r²SCAN run on TaRu7 (P-6m2, No. 187), at 300 K (remark: metallic, and in good metals electrons carry most of the heat; the lattice part leaves out scattering by electrons, so may be too high) finished: electronic contribution to the thermal conductivity at 300 K (Wiedemann–Franz law) = 31 W m⁻¹ K⁻¹, lattice thermal conductivity κL in the a direction = 12 W m⁻¹ K⁻¹, lattice thermal conductivity along the b axis = 12 W m⁻¹ K⁻¹, LTC along the c-axis = 14 W m⁻¹ K⁻¹